KClO4 [Pnma] / DFT-PBE / electronic permittivity: 2.16
GaAlO3 [Pna21] / DFT-r2SCAN / electronic permittivity: 3.43 / ionic permittivity: 9.66 / refractive index: 1.85 / birefringence: 0.009 / reflectance below the gap: 0.089 / electronic polarisability: 5.14 Å³ per formula unit